1. orthoferrite SmFeO₃: PBEsol+DMFT at 600 K with no U on the anions, paramagnetic, at long wavelengths zero-frequency electronic refractive index n(0) within DMFT 2.15